Computed values

Li2LaAg (Cmcm), element: La
functional: PBEsol, harmonic
ratio of upper to lower edge frequency of the lowest phonon band gap (PBEsol, 1 if no gap): 1.71
phonon zero-point energy (ZPE) with the PBEsol functional: 33.8 meV atom⁻¹
vibrational entropy at 298 K (PBEsol): 145.2 J/(mol K)
harmonic C<sub>v</sub>(298 K) from PBEsol: 91.6 J/(mol K)
mean vibration frequency ⟨ω⟩ of lanthanum atoms with the PBEsol functional: 69 cm^-1
1D u<sub>rms</sub> (La, 298 K, PBEsol): 0.149 Å

ε-TiH<sub>2</sub> (#139), element: H
functional: PBEsol, harmonic
ratio of upper to lower edge frequency of the lowest phonon band gap (PBEsol, 1 if no gap): 3.15
phonon zero-point energy (ZPE) with the PBEsol functional: 171.4 meV atom⁻¹
vibrational entropy at 298 K (PBEsol): 26.4 J/(mol K)
harmonic C<sub>v</sub>(298 K) from PBEsol: 26.7 J/(mol K)
mean vibration frequency ⟨ω⟩ of hydrogen atoms with the PBEsol functional: 1261 cm^-1
1D u<sub>rms</sub> (H, 298 K, PBEsol): 0.132 Å
lab value: standard entropy 29.7 J/(mol K) (298.15 K), heat capacity 30.3 J/(mol K) (298.15 K)

RbAgSe (#129), element: Ag
functional: PBEsol, harmonic
ratio of upper to lower edge frequency of the lowest phonon band gap (PBEsol, 1 if no gap): 1
phonon zero-point energy (ZPE) with the PBEsol functional: 15.7 meV atom⁻¹
vibrational entropy at 298 K (PBEsol): 151.8 J/(mol K)
mean vibration frequency ⟨ω⟩ of silver atoms with the PBEsol functional: 62 cm^-1
silver mean force constant ⟨F⟩ calculated with PBEsol: 31 N/m
1D u<sub>rms</sub> (Ag, 0 K, PBEsol): 0.0574 Å

CsNa<sub>2</sub>Sb (#225), element: Na
functional: PBEsol, harmonic
ratio of upper to lower edge frequency of the lowest phonon band gap (PBEsol, 1 if no gap): 1.23
phonon zero-point energy (ZPE) with the PBEsol functional: 16.5 meV atom⁻¹
vibrational entropy at 298 K (PBEsol): 197.2 J/(mol K)
mean vibration frequency ⟨ω⟩ of sodium atoms with the PBEsol functional: 116 cm^-1
sodium mean force constant ⟨F⟩ calculated with PBEsol: 19 N/m
1D u<sub>rms</sub> (Na, 0 K, PBEsol): 0.0853 Å

AlB2-type LuB<sub>2</sub>
functional: PBEsol, harmonic
ratio of upper to lower edge frequency of the lowest phonon band gap (PBEsol, 1 if no gap): 1.93
phonon zero-point energy (ZPE) with the PBEsol functional: 78.2 meV atom⁻¹
vibrational entropy at 298 K (PBEsol): 49.8 J/(mol K)
harmonic C<sub>v</sub>(298 K) from PBEsol: 52.2 J/(mol K)

KRh2B2 (I4/mmm), element: K
functional: PBEsol, harmonic
ratio of upper to lower edge frequency of the lowest phonon band gap (PBEsol, 1 if no gap): 1.49
phonon zero-point energy (ZPE) with the PBEsol functional: 56.2 meV atom⁻¹
vibrational entropy at 298 K (PBEsol): 127.5 J/(mol K)
mean vibration frequency ⟨ω⟩ of potassium atoms with the PBEsol functional: 106 cm^-1
potassium mean force constant ⟨F⟩ calculated with PBEsol: 27 N/m

YCuSe<sub>2</sub> (#156), element: Cu
functional: PBEsol, harmonic
ratio of upper to lower edge frequency of the lowest phonon band gap (PBEsol, 1 if no gap): 1
phonon zero-point energy (ZPE) with the PBEsol functional: 26.3 meV atom⁻¹
vibrational entropy at 298 K (PBEsol): 148.8 J/(mol K)
harmonic C<sub>v</sub>(298 K) from PBEsol: 95.6 J/(mol K)
mean vibration frequency ⟨ω⟩ of copper atoms with the PBEsol functional: 124 cm^-1
1D u<sub>rms</sub> (Cu, 298 K, PBEsol): 0.112 Å

PtBeSi<sub>3</sub> (#156)
functional: PBEsol, harmonic
ratio of upper to lower edge frequency of the lowest phonon band gap (PBEsol, 1 if no gap): 1.12
phonon zero-point energy (ZPE) with the PBEsol functional: 52.0 meV atom⁻¹
vibrational entropy at 298 K (PBEsol): 126.5 J/(mol K)